Calculated properties

Cd₂Sn₃O₈ (C2/m, No. 12) by r²SCAN => magnetic moment per atom 0.00 μB per atom
Cs₃YAs₂ (Ibam, No. 72) by r²SCAN => magnetic moment per atom 0.00 μB per atom
HfZrNbTe₂ (I4mm, No. 107) by r2SCAN+rVV10 => magnetic moment per atom 0.00 μB per atom
V₂MnNi₉ (P4/mmm, No. 123) by r²SCAN => magnetic moment per atom 0.44 μB per atom
ZrTi2Fe4As4 (Pm) by r²SCAN => magnetic moment per atom 0.00 μB per atom
CrV₃C₂N₂ (P6̄m2, No. 187) by rMGGAC (remark: doubtful: the run may have ended in a false, metastable or unconverged electronic or spin state) => magnetic moment per atom 0.12 μB per atom
K₂NpF₈ (I4/mmm, No. 139) by r2SCAN+U => magnetic moment per atom 0.09 μB per atom
CrTi3Se6S2 (Cm) by r2SCAN+rVV10 (remark: the magnetic order is undecided) => magnetic moment per atom 0.22 μB per atom
Ti₄V₄Fe₁₅Si₉ (F4̄3m, No. 216) by r²SCAN (remark: the magnetic order is undecided) => magnetic moment per atom 0.03 μB per atom
Cr2C (Pnnm) by r²SCAN => magnetic moment per atom 0.00 μB per atom
Sc₃CoIn₂ (P4/mmm, No. 123) by HSE => magnetic moment per atom 0.11 μB per atom
Sr₃RuO₆ (C2/m, No. 12), -1.5% uniaxial strain along [100], other dimensions held by r²SCAN => magnetic moment per atom 0.20 μB per atom
MgAlH₅ (P2₁/c, No. 14) by r2SCANh => magnetic moment per atom 0.00 μB per atom
Mn₃Pt₂Fe₃ (R3̄m, No. 166), at 4.5 GPa by HISS (remark: not the ground state; doubtful: the cells may be in different spin or electronic states, so their differences needn't come from the stated change) => magnetic moment per atom 2.81 μB per atom
BeTiN2 (P63mc) by r²SCAN => magnetic moment per atom 0.00 μB per atom
Sc₂Sn₃Br₁₂ (Ia3̄d, No. 230) by r2SCAN+rVV10 => magnetic moment per atom 0.00 μB per atom